Simulation summary

According to HSE06 + SOC, hole carriers in ilmenite MgSnO3 has a largest ratio of power factor to scattering time at room temperature of 30 ×10¹⁰ W/(m K² s), a largest ratio of power factor to scattering time at 600 K of 46 ×10¹⁰ W/(m K² s) and a largest ratio of power factor to scattering time at 900 K of 48 ×10¹⁰ W/(m K² s).

According to HSE06 + SOC, electrons in the conduction band of MgGa2SiAs4 in I-42m has a maximum power factor per unit relaxation time (PF/τ) for Seebeck magnitudes ≥ 100 μV/K at room temperature of 4.8 ×10¹⁰ W/(m K² s), a maximum power factor per unit relaxation time (PF/τ) for Seebeck magnitudes ≥ 100 μV/K at 600 K of 14 ×10¹⁰ W/(m K² s) and a maximum power factor per unit relaxation time (PF/τ) for Seebeck magnitudes ≥ 100 μV/K at 900 K of 47 ×10¹⁰ W/(m K² s).

According to r²SCAN + SOC, electrons in the conduction band of ordered Ba0.8Sr0.2O in I4/m has a largest ratio of power factor to scattering time at room temperature of 11 ×10¹⁰ W/(m K² s), a largest ratio of power factor to scattering time at 600 K of 30 ×10¹⁰ W/(m K² s) and a largest ratio of power factor to scattering time at 900 K of 51 ×10¹⁰ W/(m K² s).

At the HSE06 + SOC level, electrons in the conduction band of As2Se3 in P-3m1 shows a maximum power factor per unit relaxation time (PF/τ) for Seebeck magnitudes ≥ 100 μV/K at room temperature of 10 ×10¹⁰ W/(m K² s) and a maximum power factor per unit relaxation time (PF/τ) for Seebeck magnitudes ≥ 100 μV/K at 600 K of 26 ×10¹⁰ W/(m K² s).

At the HSE06 + SOC level, hole carriers in Ag3AsS4 in Pmn2_1 shows a largest ratio of power factor to scattering time at room temperature of 10 ×10¹⁰ W/(m K² s), a largest ratio of power factor to scattering time at 600 K of 27 ×10¹⁰ W/(m K² s) and a largest ratio of power factor to scattering time at 900 K of 37 ×10¹⁰ W/(m K² s).

At the r²SCAN + SOC level, electrons in the conduction band of CaSi2B2O8 in P-1 shows a largest ratio of power factor to scattering time at room temperature of 5.8 ×10¹⁰ W/(m K² s), a largest ratio of power factor to scattering time at 600 K of 17 ×10¹⁰ W/(m K² s) and a largest ratio of power factor to scattering time at 900 K of 27 ×10¹⁰ W/(m K² s).

At the HSE06 + SOC level, electrons in Cu2SiSeS2 in Imm2 shows a largest ratio of power factor to scattering time at room temperature of 13 ×10¹⁰ W/(m K² s), a largest ratio of power factor to scattering time at 600 K of 36 ×10¹⁰ W/(m K² s) and a largest ratio of power factor to scattering time at 900 K of 58 ×10¹⁰ W/(m K² s).

At the HSE06 + SOC level, electrons in the conduction band of Ag2BiScS4 in P2/m shows a maximum power factor per unit relaxation time (PF/τ) for Seebeck magnitudes ≥ 100 μV/K at room temperature of 10 ×10¹⁰ W/(m K² s).

According to r²SCAN + SOC, electrons in the conduction band of alpha-SrGe(PO4)2 has a largest ratio of power factor to scattering time at room temperature of 5.1 ×10¹⁰ W/(m K² s), a largest ratio of power factor to scattering time at 600 K of 15 ×10¹⁰ W/(m K² s) and a largest ratio of power factor to scattering time at 900 K of 25 ×10¹⁰ W/(m K² s).

According to r²SCAN + SOC, hole carriers in ordered Cd0.25Zn0.75Te in P-43m has a maximum power factor per unit relaxation time (PF/τ) for Seebeck magnitudes ≥ 100 μV/K at 900 K of 33 ×10¹⁰ W/(m K² s).

According to r²SCAN + SOC, hole carriers in Ag4Bi2O5 in Pnna has a largest ratio of power factor to scattering time at room temperature of 10 ×10¹⁰ W/(m K² s), a largest ratio of power factor to scattering time at 600 K of 13 ×10¹⁰ W/(m K² s) and a largest ratio of power factor to scattering time at 900 K of 14 ×10¹⁰ W/(m K² s).

At the r²SCAN + SOC level, hole carriers in wolframite-type MgWO4 in P2/c shows a largest ratio of power factor to scattering time at room temperature of 24 ×10¹⁰ W/(m K² s), a largest ratio of power factor to scattering time at 600 K of 36 ×10¹⁰ W/(m K² s) and a largest ratio of power factor to scattering time at 900 K of 37 ×10¹⁰ W/(m K² s).